1. Cs2PdBr4 (space group I4/mmm): DFT-HSE06 calculated smallest direct gap 2.970 eV